Computed values

Crystal & Symmetry & Case & Theory & RPBE energy relative to the mixture of competing phases [meV/atom] \\
\hline
cubic UB6 & No. 221 & compare: mixture & RPBE against the same mixture & 101 \\
Na3InThO5 & Cm & compare: mixture & RPBE against the same mixture & 60 \\
orthorhombic Hf2Ni3Ge4 & No. 64 & compare: mixture & RPBE against the same mixture & 55 \\